Simulation summary

Within GGA-PBEsol, Ba2LaPdO6 [Fm-3m] is found to have a ΔH_f of -2.18 eV atom⁻¹. Sn3Si4Ge7 [R3m] (R3m order with 14% unlike pairs) was studied in r²SCAN, where its ΔH_f equals 0.09 eV atom⁻¹. AgZn2GaAl [P21/m] was studied in r²SCAN, where its ΔH_f equals 0.05 eV atom⁻¹. Within r²SCAN, Cs3Lu2Cl9 [R-3c] is found to have a ΔH_f of -2.53 eV atom⁻¹. Ba3Sn13 [Amm2] was studied in r²SCAN, where its ΔH_f equals -0.28 eV atom⁻¹. CsCo24Ge26 [P-62m] was studied in r²SCAN, where its ΔH_f equals -0.07 eV atom⁻¹. Cs2NaLi3As2 [Pm] was studied in r2SCAN+rVV10, where its ΔH_f equals -0.64 eV atom⁻¹. IrAsSe [P213] was studied in r²SCAN, where its ΔH_f equals -0.61 eV atom⁻¹. TaSn2PtS8 [P2/m] was studied in HSE06 (remark: doubtful: it includes the strain energy of another functional's geometry), where its ΔH_f equals -0.51 eV atom⁻¹. Mg3Rh4Si [I4/mmm] was studied in r²SCAN, where its ΔH_f equals -0.70 eV atom⁻¹. SrFePu2N4 [Cmcm] was studied in r²SCAN, where its ΔH_f equals -1.14 eV atom⁻¹. Nd6Si4S17 [P-1] was studied in r²SCAN, where its ΔH_f equals -1.70 eV atom⁻¹.